Computed values

| Formula | Space group | System | Functional | Remark | Result |
|---|---|---|---|---|---|
| PuCdPN | R-3m | - | r2SCAN meta-GGA | - | bare plasma frequency ω$_{pl}$ 0.66 eV; v$_{F}$,rms 1.31 ×10⁵ m/s; ρ$_{0}$ × λ 184 ×10⁻¹⁶ Ω m²; minimum plasma energy ħω_p 0.12 eV; maximum plasma frequency 0.81 eV; ρλ along the most favorable axis 126 ×10⁻¹⁶ Ω m² |
| Ru2NbAl | Fm-3m | neutral Ru vacancy, Ru-rich | r2SCAN meta-GGA | - | unrelaxed defect formation energy 3.08 eV; change in net magnetic moment 0.0 Bohr magnetons |
| CaLa$_{2}$ZnN | P4/mmm, tetragonal | - | r2SCAN+rVV10 | - | average Bader volume of Ca 15.1 Å3; average Bader volume of La 26.2 Å3; average Bader volume of Zn 40.2 Å3; average Bader volume of N 16.1 Å3 |
| RbBaUSe$_{4}$ | I4mm, tetragonal | - | r2SCAN+rVV10 | - | abs(C$_{Q}$) for Ba 28.1 MHz; maximum barium nuclear quadrupole resonance (NQR) frequency 14.1 MHz |
| ScZrNS | R3m, rhombohedral | - | r2SCAN meta-GGA | - | unscreened intraband plasma energy 1.89 eV; lowest of the three principal unscreened plasma energies 1.44 eV; energy of the lowest plasmon mode 19.43 eV; α$_{s}$ (opaque sample) 50 %; fraction of daylight transmitted by a 10-nm-thick film 35 %; width of the hyperbolic frequency range 0.00 eV |
| CaWF$_{6}$ | P312, trigonal | - | r2SCAN meta-GGA | - | DOS within ~0.2 eV of E$_{F}$ 1.951 states/eV per atom |
| Co$_{3}$Ni | Pm$\bar{3}$m, cubic | - | HISS | doubtful: the cell isn't fully relaxed; without LO-TO splitting | maximum zone-center phonon frequency (no LO-TO splitting) 299 cm-1 |
| Ba$_{2}$PtIn$_{2}$ | C2/m, monoclinic | - | r2SCAN meta-GGA | - | width of the hyperbolic frequency range 0.00 eV; interband ε$_{2}$ averaged over 800–2500 nm 26 |